{"compound": "KZrSnF7", "space_group": "Pmna", "method": "r2SCAN meta-GGA", "remark": "elastically unstable", "elastic stiffness constant C11 [GPa]": 116, "elastic stiffness constant C12 [GPa]": 17.5, "elastic stiffness constant C13 [GPa]": 1.1, "elastic stiffness constant C22 [GPa]": 69.3, "elastic stiffness constant C23 [GPa]": 38.1, "elastic stiffness constant C33 [GPa]": 89.2}
{"compound": "La6Sb3P2Te", "space_group": "C2/m, No. 12", "method": "r2SCAN+rVV10", "elastic stiffness constant C44 [GPa]": 64.9, "elastic stiffness constant C55 [GPa]": 30.8, "elastic stiffness constant C66 [GPa]": 27.6, "elastic stiffness constant C15 [GPa]": 17.7, "elastic stiffness constant C25 [GPa]": -9.2, "elastic stiffness constant C35 [GPa]": -7.5}